With r2SCAN+rVV10 with HSE06 band edges, we obtain for the point defect Tb_Mg in Mg4Te3S (Pmn2_1, orthorhombic) (4b position, fractional coordinates 0.23, 0.68, 0.0, optimal growth conditions for forming the defect) (remark: further charges may be stable) a defect formation energy E^f for a mid-gap Fermi level of 0.55 eV. Calculations on Sb on Al's site in GaAl3Sb4 (P-43m) (in the growth that favours it most) with r2SCAN+rVV10 with HSE06 band edges yield a defect formation energy E^f for a mid-gap Fermi level of 1.39 eV. With r2SCAN+rVV10 with HSE06 band edges, we obtain for the point defect Se_S in β-GaS (under the most favorable growth conditions for the defect) a defect formation energy E^f for a mid-gap Fermi level of 0.03 eV. Calculations on the point defect H_i in AlTlSiO4 (Pnma, orthorhombic) (under the most favorable growth conditions for the defect) with r2SCAN with HSE06 band edges yield a defect formation energy E^f for a mid-gap Fermi level of 0.19 eV. With r2SCAN+rVV10 with HSE06 band edges, we obtain for the point defect Sb_Te in GeNb2Te4 (P2_1/c, monoclinic) (Wyck. 4e, frac. coords 0.06 0.01 0.38, defect's lowest-energy growth limit) a defect formation energy E^f for a mid-gap Fermi level of 0.49 eV. With r2SCAN+rVV10 with HSE06 band edges, we obtain for C on P's site in SrPTe3 (P21/c) (in the growth that favours it most) a defect formation energy E^f for a mid-gap Fermi level of 2.22 eV. Calculations on N on S's site in W2MoSe2S4 (P-6m2) (site 2h at 1/3 2/3 0.41, in the growth that favours it most) with r2SCAN+rVV10 with HSE06 band edges yield a defect formation energy E^f for a mid-gap Fermi level of 1.12 eV. Calculations on the point defect H_i in AlGaSb2 (P-4m2, tetragonal) (under the most favorable growth conditions for the defect) with r2SCAN+rVV10 with HSE06 band edges yield a defect formation energy E^f for a mid-gap Fermi level of 1.79 eV. With r2SCAN with HSE06 band edges, we obtain for Pr vacancy in PrInO3 (Pnma) (in the growth that favours it most) a defect formation energy E^f for a mid-gap Fermi level of 2.61 eV. Calculations on In on Cd's site in MgCd3Te4 (Amm2) (site 2a at 0 0 0.5, in the growth that favours it most) with r2SCAN+rVV10 with HSE06 band edges (remark: further charges may be stable) yield a defect formation energy E^f for a mid-gap Fermi level of 0.05 eV. Calculations on Bi vacancy in SrMg2Bi2 (P-3m1) (in the growth that favours it most) with r2SCAN+rVV10 with HSE06 band edges yield a defect formation energy E^f for a mid-gap Fermi level of 1.76 eV. With r2SCAN with HSE06 band edges, we obtain for the point defect Na_K in K4(H2P2O7)2·H2O (C2/c, monoclinic) (8f position, fractional coordinates 0.22, 0.41, 0.37, synthesis conditions most favouring the defect) a defect formation energy E^f for a mid-gap Fermi level of 0.10 eV. Calculations on the point defect V_Cs in Cs2SO4 (Pnma, orthorhombic) (4c site (0.33, 0.25, 0.91), most favorable growth conditions for this defect) with r2SCAN with HSE06 band edges (remark: further charges may be stable) yield a defect formation energy E^f for a mid-gap Fermi level of -0.95 eV. Calculations on the point defect F_Te in RuAsTe (P2_1/c, monoclinic) (under the most favorable growth conditions for the defect) with r2SCAN with HSE06 band edges (remark: further charges may be stable) yield a defect formation energy E^f for a mid-gap Fermi level of 1.78 eV. With r2SCAN with HSE06 band edges, we obtain for the point defect Sn_Bi in high-temperature monoclinic BiPO4 (under the most favorable growth conditions for the defect) (remark: further charges may be stable) a defect formation energy E^f for a mid-gap Fermi level of 1.07 eV. Calculations on the point defect V_Te in Ag2TeS3 (Cc, monoclinic) (under the most favorable growth conditions for the defect) with r2SCAN with HSE06 band edges (remark: further charges may be stable) yield a defect formation energy E^f for a mid-gap Fermi level of 0.94 eV. With r2SCAN with HSE06 band edges, we obtain for the point defect Si_P in IrPTe (Pbca, orthorhombic) (under the most favorable growth conditions for the defect) a defect formation energy E^f for a mid-gap Fermi level of 0.45 eV. With r2SCAN with HSE06 band edges, we obtain for the point defect C_N in Zr3O3N2 (Cmcm, orthorhombic) (under the most favorable growth conditions for the defect) (remark: further charges may be stable) a defect formation energy E^f for a mid-gap Fermi level of 3.00 eV. With r2SCAN with HSE06 band edges, we obtain for the point defect V_Hf in AlPd2Hf2Sb (I-42d, tetragonal) (under the most favorable growth conditions for the defect) (remark: further charges may be stable) a defect formation energy E^f for a mid-gap Fermi level of 3.69 eV. Calculations on the point defect Se_I in TaTe4I (P-1, triclinic) (chemical potentials set by the host's decomposition products) with r2SCAN+rVV10 with HSE06 band edges yield a defect formation energy E^f for a mid-gap Fermi level of 1.22 eV. Calculations on the point defect O_P in SnZnP14 (Pnma, orthorhombic) (position 8d, fractional coordinates 0.14, 0.05, 0.12, growth limit with the lowest E_form for this defect) with r2SCAN with HSE06 band edges yield a defect formation energy E^f for a mid-gap Fermi level of 1.78 eV. Calculations on the point defect V_Rb in monoclinic TaRbO3 (4g site at (0, 0.23, 0), under growth conditions most favorable to the defect) with r2SCAN with HSE06 band edges yield a defect formation energy E^f for a mid-gap Fermi level of 0.23 eV. Calculations on the point defect V_P in Zn2P2S6 (C2/m, monoclinic) (under the most favorable growth conditions for the defect) with r2SCAN+rVV10 with HSE06 band edges yield a defect formation energy E^f for a mid-gap Fermi level of 2.37 eV. Calculations on the point defect Se_i in Ca2SrSe3 (P-3m1, trigonal) (under the most favorable growth conditions for the defect) with r2SCAN+rVV10 with HSE06 band edges yield a defect formation energy E^f for a mid-gap Fermi level of 1.90 eV. With r2SCAN with HSE06 band edges, we obtain for the point defect Li_Sr in TiMg3SrN4 (I4_1/a, tetragonal) (under the most favorable growth conditions for the defect) (remark: further charges may be stable) a defect formation energy E^f for a mid-gap Fermi level of 1.29 eV. With r2SCAN with HSE06 band edges, we obtain for the point defect Mg_Pt in Pt3Mg2O8 (C2/m, monoclinic) (Wyckoff position 2a at (0, 0, 0), chemical potentials set by the host's decomposition phases) a defect formation energy E^f for a mid-gap Fermi level of 0.32 eV. Calculations on the point defect La_Ba in ZnLa2BaS5 (I4/mcm, tetragonal) (under the most favorable growth conditions for the defect) with r2SCAN with HSE06 band edges yield a defect formation energy E^f for a mid-gap Fermi level of -0.05 eV. Calculations on the point defect V_Li in Na2LiN3H6 (P4_2/m, tetragonal) (chemical potentials set by the host's decomposition products) with r2SCAN with HSE06 band edges (remark: further charges may be stable) yield a defect formation energy E^f for a mid-gap Fermi level of 1.73 eV. With r2SCAN with HSE06 band edges, we obtain for the point defect V_As in AgSnO5As (C2/c, monoclinic) (chemical potentials set by the host's decomposition products) (remark: further charges may be stable) a defect formation energy E^f for a mid-gap Fermi level of 6.40 eV. With r2SCAN+rVV10 with HSE06 band edges, we obtain for the point defect Cl_S in Hf2TeS6 (C2/m, monoclinic) (4i, frac. coords. 0.49 0 0.74, growth conditions minimizing the defect's E_form) a defect formation energy E^f for a mid-gap Fermi level of 0.38 eV. With r2SCAN with HSE06 band edges, we obtain for a vanadium atom occupying a Zn lattice site in ZnCdS2 (Pmc2_1, orthorhombic) (under the most favorable growth conditions for the defect) a defect formation energy E^f for a mid-gap Fermi level of 0.58 eV. Calculations on the point defect V_Se in β-BiAgSe2 (under the most favorable growth conditions for the defect) with r2SCAN with HSE06 band edges (remark: further charges may be stable) yield a defect formation energy E^f for a mid-gap Fermi level of 1.30 eV.